First-principles data

## Al2CrS4 (P-1)
r²SCAN with spin–orbit coupling results
orbital moments (spins along [1 0.51 −0.35], Cr): -0.027 μB

## CaNaTeI (R3m, #160)
PET-OMAD-S (machine-learned potential) results
bulk modulus: 19 GPa

## In6Mg6Ba (Immm, #71)
DFT (r2SCAN) results
mean Bader basin volume (Ba): 28.6 Å³
mean Bader basin volume (Mg): 8.9 Å³
mean Bader basin volume (In): 40.6 Å³

## Ga2Pt5Ni (Pbam, #55)
DFT (r2SCAN) results
nearest neighbours (Ni–Pt): 2.60 Å
nearest neighbours (Pt–Ga): 2.62 Å

## Fe2YAs2 (I4/mmm, #139)
DFT (r2SCAN) results
field gradient Vzz (Y): -3.44 ×10²¹ V/m²
field gradient's asymmetry (Y): 0.63
field gradient Vzz (Fe): 4.48 ×10²¹ V/m²
field gradient's asymmetry (Fe): 0.40
field gradient Vzz (As): 6.14 ×10²¹ V/m²
field gradient's asymmetry (As): 0.18

## Cmce LaOS(201) on Fm-3m RbI(110)
r²SCAN+rVV10 results
work of separation: 0.45 J/m²
shortest distance across: 2.66 Å
interface dipole: 0.17 eV

## Zr3GaN2 (P6_3/mmc, #194)
DFT (r2SCAN) results
electrons per atom (filled shells, Ga 4s): 1.2
band centre from the Fermi level (filled shells, Ga 4s): -5.97 eV
electrons per atom (filled shells, Ga 4p): 2.2
band centre from the Fermi level (filled shells, Ga 4p): -2.23 eV
electrons per atom (filled shells, Zr 4d): 2.7
band centre from the Fermi level (filled shells, Zr 4d): -3.04 eV

## Cu3NaS8 (R-3, #148)
DFT (r2SCAN) results
contrast of the reflectance between polarisations at 633 nm: 28 points
mean ε2 of the transitions between bands from 800 to 2500 nm: 16.5
mean absorption of a small sphere in water from 700 to 1350 nm: 24.6 μm² per μm³
mean absorption of a small sphere in water from 400 to 700 nm: 14.9 μm² per μm³

## barium orthogermanate (Ba2GeO4) (Fddd, #70)
r²SCAN+rVV10 results
mean electron effective mass: 0.40 electron masses

## Ni4Pt3Zn (C2)
DFT (r2SCAN) results
nearest neighbours (Ni–Ni): 2.50 Å
nearest neighbours (Ni–Pt): 2.55 Å
nearest neighbours (Ni–Zn): 2.60 Å

## RhCr (Pmma, #51), +3.6% shear deformation between [010] and [001]
DFT-PBEsol results
density of states within about 0.2 eV of the Fermi level: 1.003 states/eV per atom
mean Fermi velocity: 3.464 10⁵ m/s
energy relative to the unstrained cell: 6.246 meV/atom
shear stress: 4.397 GPa

## TaFeLaBaO6 (I-4, #82), uniaxially strained by -2.4% along [100]
M06-SX results
net magnetic moment: 0.40 μB per atom

## V4Al2O9 (C2/c, #15)
r²SCAN+U results
electron mass (along b): 3.1 m_e
electron mass (at 10° from the normal to the ab plane): 12 m_e

## Pd2SmLiP2 (P-3m1, #164)
DFT-PBEsol results
volume: 16.0 Å³ per atom

## Lu2BaO4 (Pnma, #62), holes in the valence band
r²SCAN with spin–orbit coupling results
Seebeck coefficient at 900 K (doping 1e+18 per cm³): 809 μV/K
Seebeck coefficient at 900 K (doping 1e+19 per cm³): 611 μV/K
Seebeck coefficient at 900 K (doping 1e+20 per cm³): 413 μV/K
Seebeck coefficient at 900 K (doping 1e+21 per cm³): 219 μV/K

## Pt6Fe2B (Fm-3m, #225)
DFT (r2SCAN) results
nearest neighbours (Pt–B): 2.06 Å
nearest neighbours (Fe–Pt): 2.83 Å

## (100)-oriented rock salt calcium oxide surface
the study of adsorption in HSE06 (starting from r²SCAN's structures) results
adsorption energy of F by HSE06: 1.17 eV

## a-Si23.1Al12B6.2O29.4N29.4
r²SCAN+rVV10 results
remark: a learned potential made the glass
density: 2.801 g/cm³
Young's modulus: 158.870 GPa
mean coordination of the cations: 3.932
mean bond length: 1.712 Å
formation energy: -1.964 eV/atom

## BaCuPaS4 (P21/m)
DFT (r2SCAN) results
hole mass (along b): 0.31 m_e
hole mass (at 6° from a): 1.4 m_e
hole mass (at 6° from the normal to the ab plane): 13 m_e

## CuMg (P4/mmm, #123), in the MgNi lattice
HSEsol results
density of states within about 0.2 eV of the Fermi level: 0.229 states/eV per atom
mean Fermi velocity: 13.89 10⁵ m/s

## SnWTi2 (P4/mmm, #123), 119Sn Mössbauer spectrum
DFT (r2SCAN) results
isomer shift against CaSnO3 or SnO2 (Sn): 1.47 mm/s
quadrupole splitting (Sn): -0.25 mm/s
field gradient Vzz (Sn): 3.06 ×10²¹ V/m²
field gradient's asymmetry (Sn): 0.00

## PdIr2Ti3 (P4/mmm, #123)
DFT (r2SCAN) results
mean interband ε2 from 800 to 2500 nm: 42

## trigonal iron thiogallate
r²SCAN+rVV10 shifted to the HSE06 gap results
calculated onset above band gap: 0.04 eV
onset of direct absorption at 10 per μm: 1.90 eV
efficiency of an ideal solar cell 0.5 μm thick by direct absorption: 23.6 %

## ZrH2 (101) (I4/mmm)/NiTe2 (0001) (P-3m1) junction
r²SCAN+rVV10 results
work of separation: 1.30 J/m²
shortest distance across: 2.74 Å
contact potential: -0.79 eV